DFT results

r²SCAN gives KNa<sub>6</sub>Au<sub>4</sub> in No. 187 an interband ε2 (3 eV) of 4.7 and an interband ε2 (5 eV) of 2.8.